DFT results

compound  symmetry  functional  result
wolframite WNiO₄  -  PBEsol  volume of the conventional unit cell (Z = 2) 124.7 Å³
RhGe  Pnma  BLYP  unit-cell volume 133.9 Å³; number of formula units Z 4
ThCaN₂  I4₁/amd  HSE06+D3  unit cell volume (16 atoms) 257.0 Å³
LaY3O6  C2  r²SCAN  cell volume V 1262 Å³; number of atoms in the cell 80